Computed values

AlN–Ga<sub>0.25</sub>Al<sub>0.75</sub>N heterointerface on a (0001) GaN substrate by HSE06 with spin–orbit coupling (remark: this method failed a lab check: barrier for holes) → valence band discontinuity ΔE<sub>v</sub> (positive if higher in AlN) -0.090 eV
AlN–GaN heterointerface on a (0001) Al<sub>0.5</sub>Ga<sub>0.5</sub>N substrate by HSE06 with spin–orbit coupling (remark: this method failed a lab check: barrier for holes) → valence band discontinuity ΔE<sub>v</sub> (positive if higher in AlN) -0.691 eV; vs experimental value: the interface of GaN with AlN: valence band offset 0.57 eV (in size, listed as AlN/GaN, c-sapphire substrate)